formula & space group & case & functional & remark & result \\
\hline
Cu$_{2}$Ca$_{5}$N$_{4}$ & P4/ncc, No. 130 & - & r²SCAN & - & valence-band separation E$_{v1}$ − E$_{v2}$ 0.00 eV \\
AlFeY$_{2}$O$_{6}$ & P2$_{1}$/c, No. 14 & - & r²SCAN+U & - & m$_{e}$* 16.00 m₀ \\
CuAl2O4 & I41/amd & at 300 K & r²SCAN & - & third- to second-order force ratio F$_{3}$/F$_{2}$ in percent at classical thermal displacements 14; four-phonon share of heat-carrying phonon scattering in per cent 10; Wigner coherence term as a percentage of total κ$_{L}$ 12 \\
amorphous yttrium-oxygen (40 at.% Y and 60 at.% O) & - & substitutional Pd on the Y site & HSE & this method missed its lab check; a learned potential made the glass; only 3 of 6 sites gave a value & trap level σ over sites (vertical transition 0 → +1, energies from E$_{v}$) 0.45 eV \\
Mg4RhGa & C2/c & - & r²SCAN & - & free-carrier plasma energy without interband screening 3.80 eV; unscreened plasma energy (minimum over polarisation directions) 3.25 eV; energy of the lowest plasmon mode 11.15 eV; plasmonic FOM (−Re ε/Im ε) at 633 nm 0.85; solar absorptivity of the opaque material 27 %; visible light transmission (VLT) through a 10 nm film 24 % \\
NpTl$_{3}$Cl$_{6}$ & P2$_{1}$/c, No. 14 & - & r²SCAN+rVV10 & - & volume 31 A^3/atom \\
Ga$_{2}$Ba$_{3}$N$_{4}$ & Pnna, No. 52 & hole carriers & r²SCAN+SOC & - & Seebeck coefficient (1e+18 cm⁻³ doping, 600 K) 760 μV/K; Seebeck coefficient (1e+19 cm⁻³ doping, 600 K) 561 μV/K; Seebeck coefficient (1e+20 cm⁻³ doping, 600 K) 364 μV/K; Seebeck coefficient (1e+21 cm⁻³ doping, 600 K) 172 μV/K \\
MnSrCs$_{2}$Br$_{6}$ & Fm$\bar{3}$m, No. 225 & - & MACE-MPA-0 (machine-learned potential) & - & ΔH$_{f}$ -1.8 eV/atom \\